| Crystal | Theory | Volume of the unit cell (Z = 4) [Å³] |
|---|---|---|
| rocksalt PbS | rev-vdW-DF2 | 221.4 |